Computed values

## NaCuRu2O6 in C2/m
r2SCAN+rVV10 results
cell volume (Z = 2): 251.6 Å³
volume per atom: 12.58 Å³

## SrCuMnGe2 in I-4m2
TM results
cell volume: 186.5 Å³
number of atoms in the cell: 10
volume per atom: 18.65 Å³

## Cs8Sb2Se in Immm
r2SCAN+rVV10 results
cell volume: 1049 Å³
number of atoms in the cell: 22

## CaReSb2 in P4/nmm
PET-OMat-S (machine-learned potential) results
cell volume: 194.9 Å³
number of formula units Z: 2

## Sr2Al3GaS4Se4 in Pm
r2SCAN+D4 results
cell volume: 350.5 Å³
number of formula units Z: 1

## RhPt3Pd3 in R-3
r²SCAN results
cell volume (hexagonal axes, Z = 6): 624.9 Å³

## CdSe in P42/mnm
PBEsol results
cell volume: 236.9 Å³
number of atoms in the cell: 8

## Gd4Rh7Pb6 in Im-3m
r²SCAN results
cell volume (34 atoms): 708.9 Å³

## InGaAl2N4 in Pm
PET-OMat-S (machine-learned potential) results
cell volume: 193.8 Å³
number of formula units Z: 2

## CaNi4Ga2 in P42/mnm
r²SCAN results
cell volume: 196.4 Å³
number of atoms in the cell: 14

## La2Ag3Au3Al4 in Amm2
vdW-DF-C09 results
cell volume: 474.2 Å³
number of atoms in the cell: 24

## KLiSe in P-6m2
PBEsol results
cell volume: 76.20 Å³
number of atoms in the cell: 3

## GdAu2Si2 in I4/mmm
PBE results
cell volume (Z = 2): 189.1 Å³

## MgIn2Te2Se2 in C2
r2SCAN+rVV10 results
cell volume (Z = 2): 444.9 Å³

## Pb3Si in P3m1
PET-OMat-S (machine-learned potential) results
remark: doubtful: it relaxed to a cell whose proportions differ from the given one's by over 8%
cell volume (Z = 1): 145.9 Å³

## YN2 in Fm-3m
PET-OMat-S (machine-learned potential) results
cell volume: 168.2 Å³
number of atoms in the cell: 12
volume per atom: 14.02 Å³

## Ca2Au2STeF2 in P4mm
rev-vdW-DF2 results
cell volume (8 atoms): 149.8 Å³

## BaMg2Sn in Pnma
r²SCAN results
cell volume: 491.0 Å³
number of formula units Z: 4

## Li3CaMg2N3 in R3m
r²SCAN results
cell volume (hexagonal axes): 632.9 Å³
number of atoms in the cell: 54

## RhIr3O8 in P2/m
MACE-MPA-0 (machine-learned potential) results
cell volume (12 atoms): 132.8 Å³

## Li6Zn9N8 in Imm2
r²SCAN results
cell volume: 464.1 Å³
number of atoms in the cell: 46
volume per atom: 10.09 Å³

## AgBi2PdO6 in R3
r²SCAN results
cell volume (hexagonal axes): 420.0 Å³
number of atoms in the cell: 30
volume per atom: 14.00 Å³

## Na3Mo8N12 in C2/m
r²SCAN results
cell volume (Z = 2): 489.4 Å³
volume per atom: 10.64 Å³

## ScAl3C3 in P63/mmc
MACE-MPA-0 (machine-learned potential) results
cell volume: 162.4 Å³
number of atoms in the cell: 14
volume per atom: 11.60 Å³